Simulation summary

## Pb₂TlNaI₆ in No. 146
r2SCAN+rVV10 results
field gradient Vzz (Na): 0.06 ×10²¹ V/m²
field gradient's asymmetry (Na): 0.00
quadrupole coupling size (Na): 0.152 MHz
highest NQR line (Na): 0.076 MHz
field gradient Vzz (Tl): 3.06 ×10²¹ V/m²
field gradient's asymmetry (Tl): 0.00

## Zn₂MgN₂ in No. 164, Zn-on-N antisite (Zn_N)
r2SCAN with HSE06 band edges results
remark: further charges may be stable
zero phonon line (hole capture at charge +2): 1.09 eV
relaxation energy (hole capture at charge +2): 0.48 eV
mean phonon energy (hole capture at charge +2): 40 meV
lower bound on the Huang Rhys factor (hole capture at charge +2): 12.0
classical barrier to nonradiative capture (hole capture at charge +2): 0.19 eV
emission peak if radiative (hole capture at charge +2): 0.61 eV

## Ta(110) on PdCoO2(01−12) (delafossite structure)
r2SCAN+rVV10 results
spacing: 1.50 Å

## Pd₅Ti₃ in No. 123
r2SCAN results
calculated band gap: 0.00 eV

## yttrium(III) sulfide(001) surface in No. 62, terminated by Y over S, from the bulk band edges
r2SCAN results
surface ionization energy: 4.65 eV

## CsHIF in No. 8
r2SCAN+rVV10 results
electrons per atom (filled shells, Cs 5p): 6.0
band centre from the valence band top (filled shells, Cs 5p): -6.76 eV
electrons per atom (filled shells, H 1s): 0.4
band centre from the valence band top (filled shells, H 1s): -7.24 eV
electrons per atom (filled shells, I 5p): 5.7
band centre from the valence band top (filled shells, I 5p): -0.44 eV

## In₅OsB₆O₁₈ in No. 147
r2SCAN results
density: 6.00 g/cm³
energy above competing phases: 48 meV/atom
cohesive energy: 5.76 eV/atom

## P6₃mc aluminum nitride (101̄0)/I4₁/a BaAu₂O₄ (100) heterojunction
r2SCAN+rVV10 with HSE06 band edges results
valence offset (film less substrate): -0.25 eV
conduction offset (film less substrate): 2.39 eV

## CuPt-type GaInP₂
HSE06+SOC results
undoped Seebeck coefficient (a, 900 K): -418 μV/K
undoped Seebeck coefficient (c, 900 K): -460 μV/K

## Ca(SCN)2 in C2/c
r2SCAN results
electronic permittivity: 3.51
ionic permittivity: 3.99
refractive index: 1.87
birefringence: 0.337
reflectance below the gap: 0.092
electronic polarisability: 13.2 Å³ per formula unit

## wurtz-kesterite ZnAg₂SiS₄
r2SCAN results
Frohlich coupling (hole): 1.1
Frohlich coupling (electron): 0.54

## Zr₄CN(110) surface in No. 109
r2SCAN results
surface energy: 2.45 J/m²

## Sc₂S₂ICl in No. 25
HSE06 results
calculated band gap: 2.59 eV

## Ga₄Te₃Se in No. 156, pressure: 6 GPa
PET-OMat-S+D3(BJ) (machine-learned potential) results
lowest optical phonon at the zone centre (negative if imaginary): 31.59 cm⁻¹

## F-43m GaN(110) on F-43m AlAs(110)
r2SCAN+rVV10 results
work of separation: 1.68 J/m²
shortest distance across: 1.86 Å
interface dipole: -0.127 eV

## InGaMo2O8 in P-3m1
LDA results
mean electronic relative permittivity: 3.743
long-wavelength refractive index (mean over directions): 1.935
birefringence (extraordinary less ordinary index): -0.102